With r²SCAN, we obtain for Cu1 I1 In2 Se3 (space group No. 8) a total magnetic moment per formula unit of 0.00 μB.

With vdW-DF-C09, we obtain for Hf1 Mo1 O6 Zr1 (space group No. 8) (remark: another spin order may be lower) a net magnetic moment of 2.00 μB/formula unit.

With r²SCAN, we obtain for C1 La2 Sb2 Sc2 (space group No. 139) a total spin moment per formula unit of 1.17 μB.

With r²SCAN+rVV10, we obtain for beta-lithium orthovanadate a net magnetic moment of 0.00 μB/formula unit.

With r²SCAN, we obtain for O1 Sr1 Zn1 (space group No. 63) a total spin moment of 0.00 μB/formula unit.

Calculations on MgCuAl (space group Imma) with r²SCAN yield a net magnetic moment of 0.00 μB per formula unit.

Calculations on Os2 Si1 Ti1 (space group No. 225) with r²SCAN+rVV10 yield a magnetic moment per formula unit of 0.00 μB.

With r²SCAN, we obtain for Ca1 O10 U3 (space group No. 1) a total magnetic moment of 0.00 μB per formula unit.

Calculations on trinickel phosphide (space group No. 82) with MS2 yield a magnetic moment of 0.00 μB/formula unit.

With r²SCAN, we obtain for Co1 Ir1 Ni1 Ta1 (space group No. 47) a total magnetic moment of 0.87 μB per formula unit.

With r²SCAN, we obtain for Ge1 O2 Si2 (space group No. 4) a total magnetic moment of 0.00 μB per formula unit.

With LDA, we obtain for Mo1 S2 Se2 V1 (space group No. 156) (remark: another spin order may be lower) a net magnetic moment of 0.53 μB/formula unit.

Calculations on MnO(OH) (space group Pc) with r²SCAN yield a net magnetic moment of 0.00 μB per formula unit.

Calculations on Mg2 Mo1 O6 Ta1 (space group No. 146) with r²SCAN+U yield a magnetic moment of 0.00 μB per formula unit.

Calculations on Li1 S4 Sc1 Zn2 (space group No. 164) with r²SCAN+rVV10 yield a net moment of 0.00 μB/formula unit.

With AM05, we obtain for Fe7Co (space group R-3m) a total magnetic moment per formula unit of 18.86 μB.

With r²SCAN, we obtain for Al1 Pt1 Y1 (space group No. 62) a net magnetic moment of 0.00 μB/formula unit.

Calculations on C3 Hf3 N9 Sc1 (space group No. 4) with r²SCAN+rVV10 yield a total magnetic moment of 0.00 μB per formula unit.

Calculations on Sc2 Zn3 (space group No. 139) with r²SCAN yield a total spin moment per formula unit of 0.00 μB.

With r²SCAN, we obtain for Ta2Nb4InSb (space group Pmmm) a magnetic moment of 0.00 μB/formula unit.

Calculations on Cu1 Ir2 O5 (space group No. 7) with r²SCAN yield a total spin moment of 0.04 μB per formula unit.

With r²SCAN, we obtain for O19 Y2 Zr8 (space group No. 115) a magnetic moment per formula unit of 0.00 μB.

With optB88-vdW, we obtain for Co1 Mn4 Pd1 V6 (space group No. 139) (remark: another spin order may be lower) a net magnetic moment of 3.21 μB per formula unit.

Calculations on potassium aurate (space group No. 47) with r²SCAN yield a total magnetic moment of 0.00 μB/formula unit.

With GGA-PBEsol, we obtain for Hf4 Mn7 Ru1 Ta4 (space group No. 215) (remark: another spin order may be lower) a total magnetic moment per formula unit of 1.29 μB.

With HSEsol, we obtain for Ag1 Al4 Co6 Rh5 (space group No. 8) (remark: another spin order may be lower) a magnetic moment per formula unit of 13.18 μB.

Calculations on Ag1 Al8 Bi22 La1 O48 (space group No. 6) with r²SCANh yield a magnetic moment of 0.00 μB/formula unit.

With MS-PBEl, we obtain for Ruddlesden-Popper Sr3Fe2O6 (space group I4/mmm) (remark: not the ground state) a net magnetic moment of 9.22 μB per formula unit.

Calculations on Ca1 Cd1 Li4 O4 (space group No. 10) with r²SCAN yield a total magnetic moment of 0.00 μB per formula unit.

With optPBE-vdW, we obtain for F6 Ni1 Rb1 Sb1 (space group No. 143) a total spin moment of 2.00 μB per formula unit.

Calculations on Ba2 Bi1 Nd1 O6 (space group No. 14) with r²SCAN (remark: 4f moments left out) yield a total magnetic moment of 0.00 μB/formula unit.

Calculations on B2 Ni1 O16 S4 (space group No. 15) with r²SCAN+U yield a magnetic moment of 2.00 μB/formula unit.